Calculated properties

Crystal  Space group  Case  Theory  Remark  Result
Ba6 O8 Zr1  #225  electrons as charge carriers  HSE06 + spin-orbit coupling  -  Seebeck coefficient S at T = 900 K and doping concentration 1e+18 cm⁻³ -689 uV/K; Seebeck coefficient S at T = 900 K and doping concentration 1e+19 cm⁻³ -492 uV/K; Seebeck coefficient S at T = 900 K and doping concentration 1e+20 cm⁻³ -303 uV/K; Seebeck coefficient S at T = 900 K and doping concentration 1e+21 cm⁻³ -146 uV/K
Al1 Hf1 Ir1 Ru1  #216  electrons as charge carriers  r2SCAN + spin-orbit coupling  The undoped crystal's own electrons and holes change the coefficient by 10 μV/K or more up to 10¹⁹ per cm³ at 300 K, up to 10²⁰ at 600 K and up to 10²⁰ at 900 K, and the second set's often at heavier doping and lower temperature too. Those values hang on the gap, and on giving electrons and holes the same relaxation time. HSE06 gives these bands a gap of 0.49 eV  Seebeck coefficient S at T = 900 K and doping concentration 1e+18 cm⁻³ -21 uV/K; Seebeck coefficient S at T = 900 K and doping concentration 1e+19 cm⁻³ -36 uV/K; Seebeck coefficient S at T = 900 K and doping concentration 1e+20 cm⁻³ -149 uV/K; Seebeck coefficient S at T = 900 K and doping concentration 1e+21 cm⁻³ -142 uV/K
Cu1 Dy1 O8 W2  #2  electrons as charge carriers  HSE06  -  Seebeck coefficient S at T = 900 K and doping concentration 1e+18 cm⁻³ -739 uV/K; Seebeck coefficient S at T = 900 K and doping concentration 1e+19 cm⁻³ -541 uV/K; Seebeck coefficient S at T = 900 K and doping concentration 1e+20 cm⁻³ -344 uV/K; Seebeck coefficient S at T = 900 K and doping concentration 1e+21 cm⁻³ -155 uV/K
C4 Mg3 O12 Sn1  #155  electrons as charge carriers  HSE06 + spin-orbit coupling  -  Seebeck coefficient S at T = 900 K and doping concentration 1e+18 cm⁻³ -750 uV/K; Seebeck coefficient S at T = 900 K and doping concentration 1e+19 cm⁻³ -551 uV/K; Seebeck coefficient S at T = 900 K and doping concentration 1e+20 cm⁻³ -354 uV/K; Seebeck coefficient S at T = 900 K and doping concentration 1e+21 cm⁻³ -166 uV/K
Cs2SnAs2  Ibam  holes  HSE06 + spin-orbit coupling  -  Seebeck coefficient S at T = 900 K and doping concentration 1e+18 cm⁻³ 694 uV/K; Seebeck coefficient S at T = 900 K and doping concentration 1e+19 cm⁻³ 496 uV/K; Seebeck coefficient S at T = 900 K and doping concentration 1e+20 cm⁻³ 303 uV/K; Seebeck coefficient S at T = 900 K and doping concentration 1e+21 cm⁻³ 138 uV/K
Nb1 O8 Rh1 Sr4  #65  electrons as charge carriers  r2SCAN + spin-orbit coupling  -  Seebeck coefficient S at T = 900 K and doping concentration 1e+18 cm⁻³ -597 uV/K; Seebeck coefficient S at T = 900 K and doping concentration 1e+19 cm⁻³ -398 uV/K; Seebeck coefficient S at T = 900 K and doping concentration 1e+20 cm⁻³ -202 uV/K; Seebeck coefficient S at T = 900 K and doping concentration 1e+21 cm⁻³ -55 uV/K
cadmium bromide  #186  positive charge carriers (holes)  r2SCAN + spin-orbit coupling  -  Seebeck coefficient S at T = 900 K and doping concentration 1e+18 cm⁻³ 836 uV/K; Seebeck coefficient S at T = 900 K and doping concentration 1e+19 cm⁻³ 638 uV/K; Seebeck coefficient S at T = 900 K and doping concentration 1e+20 cm⁻³ 440 uV/K; Seebeck coefficient S at T = 900 K and doping concentration 1e+21 cm⁻³ 246 uV/K
B1 Cu2 Ga1 Se4  #82  electrons as charge carriers  HSE06 + spin-orbit coupling  -  Seebeck coefficient S at T = 900 K and doping concentration 1e+18 cm⁻³ -462 uV/K; Seebeck coefficient S at T = 900 K and doping concentration 1e+19 cm⁻³ -278 uV/K; Seebeck coefficient S at T = 900 K and doping concentration 1e+20 cm⁻³ -159 uV/K
SmCuP2  I4/mmm  electrons  HSE06  -  Seebeck coefficient S at T = 900 K and doping concentration 1e+18 cm⁻³ -7 uV/K; Seebeck coefficient S at T = 900 K and doping concentration 1e+19 cm⁻³ -7 uV/K; Seebeck coefficient S at T = 900 K and doping concentration 1e+20 cm⁻³ -6 uV/K; Seebeck coefficient S at T = 900 K and doping concentration 1e+21 cm⁻³ 1 uV/K
Mg3CdO4  Pmmm  holes  HSE06 + spin-orbit coupling  -  Seebeck coefficient S at T = 900 K and doping concentration 1e+18 cm⁻³ 722 uV/K; Seebeck coefficient S at T = 900 K and doping concentration 1e+19 cm⁻³ 523 uV/K; Seebeck coefficient S at T = 900 K and doping concentration 1e+20 cm⁻³ 326 uV/K; Seebeck coefficient S at T = 900 K and doping concentration 1e+21 cm⁻³ 145 uV/K
Cs2 F4 Hg1  #139  positive charge carriers (holes)  HSE06 + spin-orbit coupling  -  Seebeck coefficient S at T = 900 K and doping concentration 1e+18 cm⁻³ 795 uV/K; Seebeck coefficient S at T = 900 K and doping concentration 1e+19 cm⁻³ 597 uV/K; Seebeck coefficient S at T = 900 K and doping concentration 1e+20 cm⁻³ 401 uV/K; Seebeck coefficient S at T = 900 K and doping concentration 1e+21 cm⁻³ 214 uV/K
sulfur trioxide  #14  electrons as charge carriers  HSE06 + spin-orbit coupling  -  Seebeck coefficient S at T = 900 K and doping concentration 1e+18 cm⁻³ -603 uV/K; Seebeck coefficient S at T = 900 K and doping concentration 1e+19 cm⁻³ -405 uV/K; Seebeck coefficient S at T = 900 K and doping concentration 1e+20 cm⁻³ -215 uV/K; Seebeck coefficient S at T = 900 K and doping concentration 1e+21 cm⁻³ -64 uV/K
ordered ZnGe0.5Si0.5As2  #82  positive charge carriers (holes)  r2SCAN + spin-orbit coupling  The undoped crystal's own electrons and holes change the coefficient by 10 μV/K or more up to 10¹⁸ per cm³ at 900 K, and the second set's often at heavier doping and lower temperature too. Those values hang on the gap, and on giving electrons and holes the same relaxation time. r2SCAN usually makes a gap too narrow. HSE06 gives these bands a gap of 1.34 eV  Seebeck coefficient S at T = 900 K and doping concentration 1e+18 cm⁻³ 588 uV/K; Seebeck coefficient S at T = 900 K and doping concentration 1e+19 cm⁻³ 441 uV/K; Seebeck coefficient S at T = 900 K and doping concentration 1e+20 cm⁻³ 255 uV/K; Seebeck coefficient S at T = 900 K and doping concentration 1e+21 cm⁻³ 113 uV/K
Au3 O6 Sc1  #2  electrons as charge carriers  r2SCAN + spin-orbit coupling  The undoped crystal's own electrons and holes change the coefficient by 10 μV/K or more up to 10¹⁸ per cm³ at 900 K, and the second set's often at heavier doping and lower temperature too. Those values hang on the gap, and on giving electrons and holes the same relaxation time. r2SCAN usually makes a gap too narrow. HSE06 gives these bands a gap of 2.52 eV  Seebeck coefficient S at T = 900 K and doping concentration 1e+18 cm⁻³ -692 uV/K; Seebeck coefficient S at T = 900 K and doping concentration 1e+19 cm⁻³ -610 uV/K; Seebeck coefficient S at T = 900 K and doping concentration 1e+20 cm⁻³ -414 uV/K; Seebeck coefficient S at T = 900 K and doping concentration 1e+21 cm⁻³ -215 uV/K
calcium pyroborate  #14  electrons as charge carriers  HSE06 + spin-orbit coupling  -  Seebeck coefficient S at T = 900 K and doping concentration 1e+18 cm⁻³ -555 uV/K; Seebeck coefficient S at T = 900 K and doping concentration 1e+19 cm⁻³ -358 uV/K; Seebeck coefficient S at T = 900 K and doping concentration 1e+20 cm⁻³ -174 uV/K
Ge1 Sb2 Se4  #160  electrons as charge carriers  r2SCAN + spin-orbit coupling  The undoped crystal's own electrons and holes change the coefficient by 10 μV/K or more up to 10¹⁹ per cm³ at 300 K, up to 10²⁰ at 600 K and up to 10²⁰ at 900 K, and the second set's often at heavier doping and lower temperature too. Those values, of which some even have their sign reversed, hang on the gap, and on giving electrons and holes the same relaxation time. r2SCAN usually makes a gap too narrow. HSE06 gives these bands a gap of 0.08 eV  Seebeck coefficient S at T = 900 K and doping concentration 1e+18 cm⁻³ -6 uV/K; Seebeck coefficient S at T = 900 K and doping concentration 1e+19 cm⁻³ -25 uV/K; Seebeck coefficient S at T = 900 K and doping concentration 1e+20 cm⁻³ -148 uV/K; Seebeck coefficient S at T = 900 K and doping concentration 1e+21 cm⁻³ -98 uV/K
wurtsalt ZnZrN2  P3m1  holes  r2SCAN + spin-orbit coupling  -  Seebeck coefficient S at T = 900 K and doping concentration 1e+18 cm⁻³ 700 uV/K; Seebeck coefficient S at T = 900 K and doping concentration 1e+19 cm⁻³ 502 uV/K; Seebeck coefficient S at T = 900 K and doping concentration 1e+20 cm⁻³ 310 uV/K; Seebeck coefficient S at T = 900 K and doping concentration 1e+21 cm⁻³ 163 uV/K
NH6AsO4  I-42d  electrons  r2SCAN + spin-orbit coupling  -  Seebeck coefficient S at T = 900 K and doping concentration 1e+18 cm⁻³ -555 uV/K; Seebeck coefficient S at T = 900 K and doping concentration 1e+19 cm⁻³ -358 uV/K; Seebeck coefficient S at T = 900 K and doping concentration 1e+20 cm⁻³ -173 uV/K
Nb2 O4 Sr1  #57  positive charge carriers (holes)  HSE06 + spin-orbit coupling  -  Seebeck coefficient S at T = 900 K and doping concentration 1e+18 cm⁻³ 586 uV/K; Seebeck coefficient S at T = 900 K and doping concentration 1e+19 cm⁻³ 389 uV/K; Seebeck coefficient S at T = 900 K and doping concentration 1e+20 cm⁻³ 202 uV/K; Seebeck coefficient S at T = 900 K and doping concentration 1e+21 cm⁻³ 79 uV/K
Be1 Cd2 O3  #36  electrons as charge carriers  HSE06 + spin-orbit coupling  -  Seebeck coefficient S at T = 900 K and doping concentration 1e+18 cm⁻³ -481 uV/K; Seebeck coefficient S at T = 900 K and doping concentration 1e+19 cm⁻³ -286 uV/K; Seebeck coefficient S at T = 900 K and doping concentration 1e+20 cm⁻³ -117 uV/K
Ga1 O9 V3  #15  electrons as charge carriers  HSE06 + spin-orbit coupling  -  Seebeck coefficient S at T = 900 K and doping concentration 1e+18 cm⁻³ -771 uV/K; Seebeck coefficient S at T = 900 K and doping concentration 1e+19 cm⁻³ -573 uV/K; Seebeck coefficient S at T = 900 K and doping concentration 1e+20 cm⁻³ -374 uV/K; Seebeck coefficient S at T = 900 K and doping concentration 1e+21 cm⁻³ -176 uV/K
B2 C3 Th2  #58  electrons as charge carriers  r2SCAN + spin-orbit coupling  The undoped crystal's own electrons and holes change the coefficient by 10 μV/K or more up to 10²¹ per cm³ at 300 K, up to 10²¹ at 600 K and up to 10²¹ at 900 K, and the second set's often at heavier doping and lower temperature too. Those values hang on the overlap, and on giving electrons and holes the same relaxation time. r2SCAN can close a real gap. HSE06 gives these bands no gap  Seebeck coefficient S at T = 900 K and doping concentration 1e+18 cm⁻³ -33 uV/K; Seebeck coefficient S at T = 900 K and doping concentration 1e+19 cm⁻³ -33 uV/K; Seebeck coefficient S at T = 900 K and doping concentration 1e+20 cm⁻³ -34 uV/K; Seebeck coefficient S at T = 900 K and doping concentration 1e+21 cm⁻³ -35 uV/K
Ge2 N2 O1  #36  positive charge carriers (holes)  r2SCAN + spin-orbit coupling  -  Seebeck coefficient S at T = 900 K and doping concentration 1e+18 cm⁻³ 833 uV/K; Seebeck coefficient S at T = 900 K and doping concentration 1e+19 cm⁻³ 635 uV/K; Seebeck coefficient S at T = 900 K and doping concentration 1e+20 cm⁻³ 438 uV/K; Seebeck coefficient S at T = 900 K and doping concentration 1e+21 cm⁻³ 246 uV/K
Ca1 La1 N1 S1  #160  electrons as charge carriers  HSE06 + spin-orbit coupling  -  Seebeck coefficient S at T = 900 K and doping concentration 1e+18 cm⁻³ -693 uV/K; Seebeck coefficient S at T = 900 K and doping concentration 1e+19 cm⁻³ -494 uV/K; Seebeck coefficient S at T = 900 K and doping concentration 1e+20 cm⁻³ -299 uV/K; Seebeck coefficient S at T = 900 K and doping concentration 1e+21 cm⁻³ -123 uV/K
ordered Mg0.5Hg0.5SiP2  #82  electrons as charge carriers  HSE06 + spin-orbit coupling  -  Seebeck coefficient S at T = 900 K and doping concentration 1e+18 cm⁻³ -616 uV/K; Seebeck coefficient S at T = 900 K and doping concentration 1e+19 cm⁻³ -421 uV/K; Seebeck coefficient S at T = 900 K and doping concentration 1e+20 cm⁻³ -245 uV/K; Seebeck coefficient S at T = 900 K and doping concentration 1e+21 cm⁻³ -115 uV/K
Rb2PtH4  P42/mnm  holes  r2SCAN + spin-orbit coupling  The holes are so heavy that they may hop rather than move in bands, which the calculation assumes  Seebeck coefficient S at T = 900 K and doping concentration 1e+18 cm⁻³ 848 uV/K; Seebeck coefficient S at T = 900 K and doping concentration 1e+19 cm⁻³ 650 uV/K; Seebeck coefficient S at T = 900 K and doping concentration 1e+20 cm⁻³ 451 uV/K; Seebeck coefficient S at T = 900 K and doping concentration 1e+21 cm⁻³ 248 uV/K
lautite (CuAsS)  -  electrons as charge carriers  r2SCAN + spin-orbit coupling  The undoped crystal's own electrons and holes change the coefficient by 10 μV/K or more up to 10¹⁹ per cm³ at 300 K, up to 10²⁰ at 600 K and up to 10²⁰ at 900 K, and the second set's often at heavier doping and lower temperature too. Those values hang on the overlap, and on giving electrons and holes the same relaxation time. r2SCAN can close a real gap. HSE06 gives these bands a gap of 0.57 eV  Seebeck coefficient S at T = 900 K and doping concentration 1e+18 cm⁻³ -62 uV/K; Seebeck coefficient S at T = 900 K and doping concentration 1e+19 cm⁻³ -71 uV/K; Seebeck coefficient S at T = 900 K and doping concentration 1e+20 cm⁻³ -136 uV/K; Seebeck coefficient S at T = 900 K and doping concentration 1e+21 cm⁻³ -95 uV/K
Cl1 Mo1 O4 Tm1  #12  positive charge carriers (holes)  HSE06  -  Seebeck coefficient S at T = 900 K and doping concentration 1e+18 cm⁻³ 764 uV/K; Seebeck coefficient S at T = 900 K and doping concentration 1e+19 cm⁻³ 565 uV/K; Seebeck coefficient S at T = 900 K and doping concentration 1e+20 cm⁻³ 366 uV/K; Seebeck coefficient S at T = 900 K and doping concentration 1e+21 cm⁻³ 159 uV/K
ordered Cd0.2Zn0.8Te0.8Se0.2  #44  electrons as charge carriers  r2SCAN + spin-orbit coupling  -  Seebeck coefficient S at T = 900 K and doping concentration 1e+18 cm⁻³ -368 uV/K; Seebeck coefficient S at T = 900 K and doping concentration 1e+19 cm⁻³ -186 uV/K; Seebeck coefficient S at T = 900 K and doping concentration 1e+20 cm⁻³ -89 uV/K
Li1 O4 Rb2 V1  #36  electrons as charge carriers  r2SCAN + spin-orbit coupling  The electrons are so heavy that they may hop rather than move in bands, which the calculation assumes  Seebeck coefficient S at T = 900 K and doping concentration 1e+18 cm⁻³ -842 uV/K; Seebeck coefficient S at T = 900 K and doping concentration 1e+19 cm⁻³ -644 uV/K; Seebeck coefficient S at T = 900 K and doping concentration 1e+20 cm⁻³ -445 uV/K; Seebeck coefficient S at T = 900 K and doping concentration 1e+21 cm⁻³ -246 uV/K
PbSb2Te4  R-3m  electrons  r2SCAN + spin-orbit coupling  The undoped crystal's own electrons and holes change the coefficient by 10 μV/K or more up to 10¹⁸ per cm³ at 300 K, up to 10¹⁹ at 600 K and up to 10²⁰ at 900 K, and the second set's often at heavier doping and lower temperature too. Those values, of which some even have their sign reversed, hang on the gap, and on giving electrons and holes the same relaxation time. r2SCAN usually makes a gap too narrow. HSE06 gives these bands a gap of 0.12 eV  Seebeck coefficient S at T = 900 K and doping concentration 1e+18 cm⁻³ 4 uV/K; Seebeck coefficient S at T = 900 K and doping concentration 1e+19 cm⁻³ -54 uV/K; Seebeck coefficient S at T = 900 K and doping concentration 1e+20 cm⁻³ -164 uV/K
La2 O8 Ti2 Zn1  #115  electrons as charge carriers  HSE06 + spin-orbit coupling  -  Seebeck coefficient S at T = 900 K and doping concentration 1e+18 cm⁻³ -662 uV/K; Seebeck coefficient S at T = 900 K and doping concentration 1e+19 cm⁻³ -464 uV/K; Seebeck coefficient S at T = 900 K and doping concentration 1e+20 cm⁻³ -266 uV/K; Seebeck coefficient S at T = 900 K and doping concentration 1e+21 cm⁻³ -81 uV/K